At the DFT (r2SCAN) level, monoclinic Ti$_{4}$GeSi$_{3}$ (P2$_{1}$/m) shows a shear modulus of elasticity of 99 GPa and a modulus of elasticity in tension of 243 GPa. According to DFT (r2SCAN), tetragonal Y$_{2}$Ni$_{3}$RhGa$_{4}$ (P-4m2) (remark: metallic, and in good metals electrons carry most of the heat) has a ratio of bulk modulus to shear modulus of 3.24, a longitudinal acoustic velocity of 4.89 km/s, a shear-wave speed c$_{s}$ of 2.29 km/s, a mean sound speed of 2.58 km/s, a Debye characteristic temperature of 302 K and a κ$_{ph}$,min of 0.82 W/m-K. According to DFT (r2SCAN), A-site-ordered spinel LiInCr$_{4}$S$_{8}$ has an absolute difference between majority- and minority-spin VBM energies of 0.28 eV and a spin splitting between the conduction band edges of 0.39 eV. According to DFT (r2SCAN), a cubic Fe$_{13}$Ge$_{3}$(310) slab (Pm-3m) has an E$_{surf}$ of 2.02 J/m2. At the DFT (r2SCAN) level, CuAu-ordered GaAlAs2 (P-4m2) (remark: signs depend on the cell's orientation) shows an electronic contribution to the Pockels coefficient r$_{13}$ of 2.38 pm/V and an electronic contribution to the Pockels coefficient r$_{51}$ of 2.38 pm/V. According to DFT (r2SCAN), rhombohedral NaBa$_{3}$OsO$_{6}$ (R-3c) has a magnetic moment per atom of 0.00 μB/atom. At the r2SCAN+rVV10 level, the (101) surface of orthorhombic LaGaO3 (Pnma) (remark: perhaps lowered by a distortion) shows an E$_{surf}$ of 1.72 J/m2. At the SCAN level, NbRh (P4/mmm) (+3.6% shear strain between [100] and [001]) shows a DOS within ~0.2 eV of E$_{F}$ of 0.774 states/eV per atom, a Fermi velocity averaged over the Fermi surface of 6.342 10⁵ m/s, an elastic strain energy of 6.398 meV atom⁻¹ and a τ$_{shear}$ of 3.658 GPa. At the r2SCAN+U level, 12H-Na$_{2}$Ba$_{6}$Mn$_{2}$Ru$_{2}$O$_{17}$ shows a DOS effective mass m$_{d}$* of the conduction band of 6.6 mₑ, an effective conduction band density of states (300 K) of 4.2e+20 per cm³, a gap to the next-higher conduction band in the same spin channel of 0.00 eV, an effective hole mass of 12 mₑ, a DOS effective mass m*$_{DOS}$ (holes) of 11 mₑ and a valence band effective density of states N$_{v}$ at 300 K of 9.7e+20 per cm³. According to DFT (r2SCAN), cubic Li$_{2}$PtH$_{6}$ (Fm-3m) has an elastic tensor component C$_{11}$ of 63.1 GPa, an elastic tensor component C$_{12}$ of 18.2 GPa and an elastic tensor component C$_{44}$ of 27.6 GPa. At the DFT (r2SCAN) level, NbNiB2 (Pnma) shows a mean on-site interatomic force constant (IFC) for Nb of 263 N/m, a mean on-site interatomic force constant (IFC) for Ni of 232 N/m and a mean on-site interatomic force constant (IFC) for B of 224 N/m. According to r2SCAN+rVV10, monoclinic PbS$_{3}$ (P2$_{1}$/m) has a formation energy from the elements of -0.25 eV per atom.